Computed values

Mg2NiCuGe2 (space group Ibam, no. 72) was studied in r²SCAN, where its spectral width of the indefinite-permittivity range equals 0.00 eV and its mean interband ε″ (800–2500 nm) equals 25.
Within r2SCAN+U, Sr2FeAlO6 (space group P4/mmm, no. 123) is found to have a spectral width of the indefinite-permittivity range of 0.02 eV and a mean interband ε″ (800–2500 nm) of 4.2.
CaMgCu10 (space group Pmmm) was studied in r²SCAN, where its spectral width of the indefinite-permittivity range equals 0.00 eV and its mean interband ε″ (800–2500 nm) equals 33.
La2Pd2GeSb (space group P-6m2, no. 187) was studied in r²SCAN, where its spectral width of the indefinite-permittivity range equals 0.07 eV and its mean interband ε″ (800–2500 nm) equals 24.
Within r²SCAN, NbRh5 (space group Cmmm, no. 65) is found to have a spectral width of the indefinite-permittivity range of 0.00 eV and a mean interband ε″ (800–2500 nm) of 83.
YAu2In3 (space group Pmc2_1, no. 26) was studied in r²SCAN, where its spectral width of the indefinite-permittivity range equals 0.00 eV and its mean interband ε″ (800–2500 nm) equals 62.
Within r²SCAN, Li4Hg3Bi (space group I4/mmm) is found to have a spectral width of the indefinite-permittivity range of 0.09 eV and a mean interband ε″ (800–2500 nm) of 39.
BaAg4In2 (space group I4/mcm, no. 140) was studied in r²SCAN, where its spectral width of the indefinite-permittivity range equals 0.00 eV and its mean interband ε″ (800–2500 nm) equals 23.
LaPt3Al2 (space group P6/mmm) was studied in r²SCAN, where its spectral width of the indefinite-permittivity range equals 0.00 eV and its mean interband ε″ (800–2500 nm) equals 27.
Within r²SCAN, La3Mg4In4 (space group Immm, no. 71) is found to have a spectral width of the indefinite-permittivity range of 0.00 eV and a mean interband ε″ (800–2500 nm) of 28.
Within r²SCAN, Sc2SnC (space group P63/mmc) is found to have a spectral width of the indefinite-permittivity range of 0.46 eV and a mean interband ε″ (800–2500 nm) of 12.
LaMg3Ni2 (space group C2/m, no. 12) was studied in r²SCAN, where its spectral width of the indefinite-permittivity range equals 0.00 eV and its mean interband ε″ (800–2500 nm) equals 48.